First-principles data

| Compound | Symmetry | Case | Method | Result |
|---|---|---|---|---|
| Ti2Nb2GaC3 | P63/mmc | - | DFT (r2SCAN) | average QTAIM atomic volume of Ti 9.7 Å3; average QTAIM atomic volume of Nb 10.8 Å3; average QTAIM atomic volume of Ga 22.1 Å3; average QTAIM atomic volume of C 12.1 Å3 |
| Ba2ScBiO6 | R-3 | -2% biaxial strain in the (0001) plane | hybrid DFT (HSE06) | calculated band gap 3.85 eV |